Simulation summary

Within HSE06 with spin–orbit coupling, In<sub>0.5625</sub>Ga<sub>0.4375</sub>As<sub>0.5625</sub>P<sub>0.4375</sub>/GaAs, strained to GaAs (001) is found to have a conduction-band offset (GaAs minus In<sub>0.5625</sub>Ga<sub>0.4375</sub>As<sub>0.5625</sub>P<sub>0.4375</sub>) of 0.191 eV, a valence-band offset (In<sub>0.5625</sub>Ga<sub>0.4375</sub>As<sub>0.5625</sub>P<sub>0.4375</sub> minus GaAs) of -0.037 eV, a calculated E<sub>g</sub>(In<sub>0.5625</sub>Ga<sub>0.4375</sub>As<sub>0.5625</sub>P<sub>0.4375</sub>) of 1.150 eV and a calculated E<sub>g</sub>(GaAs) of 1.304 eV. Within HSE06 with spin–orbit coupling, Ge/Al0.9375Ga0.0625As on Ge(110) (remark: this method failed a lab check: barrier for electrons) is found to have a conduction-band offset (Al<sub>0.9375</sub>Ga<sub>0.0625</sub>As minus Ge) of 0.042 eV. In<sub>x</sub>Al<sub>1−x</sub>N (x = 0.125)/AlN, strained to Al<sub>0.375</sub>Ga<sub>0.625</sub>N (0001) was studied in HSE06 with spin–orbit coupling, where its conduction-band offset (AlN minus In<sub>0.125</sub>Al<sub>0.875</sub>N) equals 0.814 eV, its calculated E<sub>g</sub>(In<sub>0.125</sub>Al<sub>0.875</sub>N) equals 4.406 eV and its calculated E<sub>g</sub>(AlN) equals 5.286 eV. Within HSE06 with spin–orbit coupling, AlSb/InAs0.875P0.125 on Al0.5625Ga0.4375Sb(110) is found to have a conduction-band offset (InAs<sub>0.875</sub>P<sub>0.125</sub> minus AlSb) of -1.461 eV, a valence-band offset (AlSb minus InAs<sub>0.875</sub>P<sub>0.125</sub>) of 0.202 eV, a calculated E<sub>g</sub>(AlSb) of 1.500 eV and a calculated E<sub>g</sub>(InAs<sub>0.875</sub>P<sub>0.125</sub>) of 0.241 eV. Zn<sub>x</sub>Cd<sub>1−x</sub>Se (x = 0.5)/Cd<sub>x</sub>Mg<sub>1−x</sub>S (x = 0.5625), strained to Zn<sub>0.625</sub>Cd<sub>0.375</sub>Se (001) was studied in HSE06 with spin–orbit coupling, where its conduction-band offset (Cd<sub>0.5625</sub>Mg<sub>0.4375</sub>S minus Zn<sub>0.5</sub>Cd<sub>0.5</sub>Se) equals 0.271 eV, its valence-band offset (Zn<sub>0.5</sub>Cd<sub>0.5</sub>Se minus Cd<sub>0.5625</sub>Mg<sub>0.4375</sub>S) equals 0.931 eV, its calculated E<sub>g</sub>(Zn<sub>0.5</sub>Cd<sub>0.5</sub>Se) equals 1.74 eV and its calculated E<sub>g</sub>(Cd<sub>0.5625</sub>Mg<sub>0.4375</sub>S) equals 2.95 eV. In0.3125Al0.5Ga0.1875P/In0.125Al0.1875Ga0.6875As on GaAs(001) was studied in HSE06 with spin–orbit coupling, where its conduction-band offset (In<sub>0.125</sub>Al<sub>0.1875</sub>Ga<sub>0.6875</sub>As minus In<sub>0.3125</sub>Al<sub>0.5</sub>Ga<sub>0.1875</sub>P) equals -0.0291 eV, its valence-band offset (In<sub>0.3125</sub>Al<sub>0.5</sub>Ga<sub>0.1875</sub>P minus In<sub>0.125</sub>Al<sub>0.1875</sub>Ga<sub>0.6875</sub>As) equals -0.656 eV, its calculated E<sub>g</sub>(In<sub>0.3125</sub>Al<sub>0.5</sub>Ga<sub>0.1875</sub>P) equals 2.07 eV and its calculated E<sub>g</sub>(In<sub>0.125</sub>Al<sub>0.1875</sub>Ga<sub>0.6875</sub>As) equals 1.38 eV. Within HSE06 with spin–orbit coupling, Ge/Hg<sub>0.125</sub>Zn<sub>0.875</sub>S<sub>0.3125</sub>Se<sub>0.6875</sub>, strained to GaAs (110) (remark: this method failed a lab check: barrier for electrons) is found to have a conduction-band offset (Hg<sub>0.125</sub>Zn<sub>0.875</sub>S<sub>0.3125</sub>Se<sub>0.6875</sub> minus Ge) of -0.180 eV. Si<sub>1−x</sub>Ge<sub>x</sub> (x = 0.65625)/Ge, strained to Si<sub>0.25</sub>Ge<sub>0.75</sub> (110) was studied in HSE06 with spin–orbit coupling, where its conduction-band offset (Ge minus Si<sub>0.34375</sub>Ge<sub>0.65625</sub>) equals 0.0140 eV, its valence-band offset (Si<sub>0.34375</sub>Ge<sub>0.65625</sub> minus Ge) equals -0.323 eV, its calculated E<sub>g</sub>(Si<sub>0.34375</sub>Ge<sub>0.65625</sub>) equals 0.955 eV and its calculated E<sub>g</sub>(Ge) equals 0.646 eV. Within HSE06 with spin–orbit coupling, ZnTe/Zn<sub>x</sub>Mg<sub>1−x</sub>Se (x = 0.4375), strained to ZnSe<sub>0.1875</sub>Te<sub>0.8125</sub> (110) is found to have a conduction-band offset (Zn<sub>0.4375</sub>Mg<sub>0.5625</sub>Se minus ZnTe) of -0.802 eV, a valence-band offset (ZnTe minus Zn<sub>0.4375</sub>Mg<sub>0.5625</sub>Se) of 1.30 eV, a calculated E<sub>g</sub>(ZnTe) of 2.02 eV and a calculated E<sub>g</sub>(Zn<sub>0.4375</sub>Mg<sub>0.5625</sub>Se) of 2.52 eV. KTaO<sub>3</sub>/SrSnO<sub>3</sub>, strained to SrSnO<sub>3</sub> (001) was studied in a dielectric-dependent hybrid with spin–orbit coupling (remark: this method failed a lab check: barrier for electrons), where its conduction-band offset (SrSnO<sub>3</sub> minus KTaO<sub>3</sub>) equals 0.124 eV. Within HSE06 with spin–orbit coupling, Zn<sub>0.5625</sub>Cd<sub>0.4375</sub>Se<sub>0.1875</sub>Te<sub>0.8125</sub>/Hg<sub>0.6875</sub>Zn<sub>0.3125</sub>S<sub>0.0625</sub>Se<sub>0.9375</sub>, strained to ZnTe (001) is found to have a conduction-band offset (Hg<sub>0.6875</sub>Zn<sub>0.3125</sub>S<sub>0.0625</sub>Se<sub>0.9375</sub> minus Zn<sub>0.5625</sub>Cd<sub>0.4375</sub>Se<sub>0.1875</sub>Te<sub>0.8125</sub>) of -1.384 eV, a valence-band offset (Zn<sub>0.5625</sub>Cd<sub>0.4375</sub>Se<sub>0.1875</sub>Te<sub>0.8125</sub> minus Hg<sub>0.6875</sub>Zn<sub>0.3125</sub>S<sub>0.0625</sub>Se<sub>0.9375</sub>) of 0.268 eV, a calculated E<sub>g</sub>(Zn<sub>0.5625</sub>Cd<sub>0.4375</sub>Se<sub>0.1875</sub>Te<sub>0.8125</sub>) of 1.463 eV and a calculated E<sub>g</sub>(Hg<sub>0.6875</sub>Zn<sub>0.3125</sub>S<sub>0.0625</sub>Se<sub>0.9375</sub>) of 0.347 eV. Si<sub>1−x</sub>Ge<sub>x</sub> (x = 0.21875)/Si<sub>1−x</sub>Ge<sub>x</sub> (x = 0.59375), strained to Ge (001) was studied in HSE06 with spin–orbit coupling, where its conduction-band offset (Si<sub>0.40625</sub>Ge<sub>0.59375</sub> minus Si<sub>0.78125</sub>Ge<sub>0.21875</sub>) equals 0.347 eV, its valence-band offset (Si<sub>0.78125</sub>Ge<sub>0.21875</sub> minus Si<sub>0.40625</sub>Ge<sub>0.59375</sub>) equals -0.175 eV, its calculated E<sub>g</sub>(Si<sub>0.78125</sub>Ge<sub>0.21875</sub>) equals 0.539 eV and its calculated E<sub>g</sub>(Si<sub>0.40625</sub>Ge<sub>0.59375</sub>) equals 0.710 eV. Within HSE06 with spin–orbit coupling, In<sub>x</sub>Ga<sub>1−x</sub>Sb (x = 0.0625)/Al<sub>x</sub>Ga<sub>1−x</sub>Sb (x = 0.0625), strained to GaSb (001) is found to have a conduction-band offset (Al<sub>0.0625</sub>Ga<sub>0.9375</sub>Sb minus In<sub>0.0625</sub>Ga<sub>0.9375</sub>Sb) of 0.0892 eV, a valence-band offset (In<sub>0.0625</sub>Ga<sub>0.9375</sub>Sb minus Al<sub>0.0625</sub>Ga<sub>0.9375</sub>Sb) of 0.0514 eV, a calculated E<sub>g</sub>(In<sub>0.0625</sub>Ga<sub>0.9375</sub>Sb) of 0.499 eV and a calculated E<sub>g</sub>(Al<sub>0.0625</sub>Ga<sub>0.9375</sub>Sb) of 0.640 eV. Sr<sub>x</sub>Pb<sub>1−x</sub>ZrO<sub>3</sub> (x = 0.5)/SrSnO<sub>3</sub>, strained to SrSnO<sub>3</sub> (001) was studied in a dielectric-dependent hybrid with spin–orbit coupling (remark: this method failed a lab check: barrier for electrons), where its conduction-band offset (SrSnO<sub>3</sub> minus Sr<sub>0.5</sub>Pb<sub>0.5</sub>ZrO<sub>3</sub>) equals -1.376 eV. KTaO<sub>3</sub>/LaAl<sub>x</sub>Sc<sub>1−x</sub>O<sub>3</sub> (x = 0.25), strained to KTaO<sub>3</sub> (001) was studied in a dielectric-dependent hybrid with spin–orbit coupling (remark: this method failed a lab check: barrier for electrons), where its conduction-band offset (LaAl<sub>0.25</sub>Sc<sub>0.75</sub>O<sub>3</sub> minus KTaO<sub>3</sub>) equals 2.595 eV. GaAs/In<sub>x</sub>Ga<sub>1−x</sub>P (x = 0.1875), strained to GaAs (001) was studied in HSE06 with spin–orbit coupling, where its conduction-band offset (In<sub>0.1875</sub>Ga<sub>0.8125</sub>P minus GaAs) equals 0.190 eV, its valence-band offset (GaAs minus In<sub>0.1875</sub>Ga<sub>0.8125</sub>P) equals 0.354 eV, its calculated E<sub>g</sub>(GaAs) equals 1.304 eV and its calculated E<sub>g</sub>(In<sub>0.1875</sub>Ga<sub>0.8125</sub>P) equals 1.849 eV.